Simulation summary

* Ba3 O16 Y8 Zn1 (space group P$\bar{4}$m2, tetragonal): r2SCAN meta-GGA unit cell volume (28 atoms) 470.1 Å³
* Ca2 La1 O6 Ta1 (space group C2/m, monoclinic): r2SCAN+D3(BJ)-ATM unit cell volume (Z = 2) 283.8 Å³
* Ag1 In1 (space group P2$_{1}$/m, monoclinic): optB88-vdW unit cell volume 87.49 Å³, number of formula units Z 2
* Fe1 Hf2 In1 (space group P4/mmm, tetragonal): r2SCAN meta-GGA unit cell volume (Z = 1) 73.84 Å³, volume per atom 18.46 Å³
* Co3 La2 (space group Cmce, orthorhombic): PET-OMat-S (machine-learned potential) unit cell volume 381.1 Å³, number of atoms in the cell 20
* Ti2RuCu (space group Fm-3m): r2SCAN meta-GGA unit cell volume (16 atoms) 229.8 Å³, volume per atom 14.36 Å³
* Cr1 In12 (space group Im$\bar{3}$, cubic): HSE12s (remark: not the ground state; doubtful) unit cell volume (26 atoms) 666.0 Å³, volume per atom 25.61 Å³
* C5 Si4 Ta1 (space group P3m1, trigonal): DFT (PBEsol) unit cell volume (10 atoms) 110.7 Å³
* NaHoS2 (space group R-3m): r2SCAN meta-GGA unit cell volume (hexagonal axes) 267.1 Å³, number of formula units Z 3, volume per atom 22.26 Å³
* cubic perovskite BaSiO$_{3}$: MS2 unit cell volume (Z = 1) 55.04 Å³
* Al5 As4 Ga1 Sb2 (space group Pmm2, orthorhombic): r2SCAN meta-GGA unit cell volume (12 atoms) 298.6 Å³
* 1T-PtS$_{2}$: HSE06+D3(BJ) unit cell volume 50.74 Å³, number of atoms in the cell 3
* Bi4 S3 Se1 Te2 (space group R3m, rhombohedral): DFT-LDA unit cell volume (hexagonal axes) 825.9 Å³, number of formula units Z 3
* ReGe2 (space group I4/mmm): r2SCAN meta-GGA unit cell volume 88.97 Å³, number of formula units Z 2
* Al2 O1 Si1 (space group I$\bar{4}$2d, tetragonal): SevenNet-l3i5 (machine-learned potential) unit cell volume 219.1 Å³, number of formula units Z 4, volume per atom 13.69 Å³
* Mo2 O6 Si1 (space group Pnma, orthorhombic): r2SCAN meta-GGA unit cell volume (36 atoms) 403.6 Å³
* Se2 Sn1 Te2 Y1 (space group P4/nmm, tetragonal): r2SCAN+rVV10 unit cell volume (Z = 2) 329.3 Å³
* Bi1 Mg2 Sb1 Sr1 (space group Cmcm, orthorhombic): optB88-vdW unit cell volume (20 atoms) 608.4 Å³
* As1 Ga2 Sb1 (space group P3m1, trigonal): DFT (PBE) unit cell volume 107.5 Å³, number of formula units Z 1
* wolframite-type MgWO$_{4}$: revPBE unit cell volume 139.9 Å³, number of formula units Z 2
* Mn1 O4 Sn1 (space group P2/c, monoclinic): r2SCAN+rVV10 unit cell volume (Z = 2) 124.2 Å³
* Al1 Cu1 O2 (space group R$\bar{3}$m, rhombohedral): DFT (PBEsol) unit cell volume (hexagonal axes, Z = 3) 110.6 Å³
* C15 NbCr$_{2}$ (space group Fd$\bar{3}$m, cubic): HSEsol unit cell volume 317.5 Å³, number of atoms in the cell 24
* Li2 Pt1 Sb1 (space group F$\bar{4}$3m, cubic): PET-OMAD-S (machine-learned potential) unit cell volume 247.5 Å³, number of atoms in the cell 16, volume per atom 15.47 Å³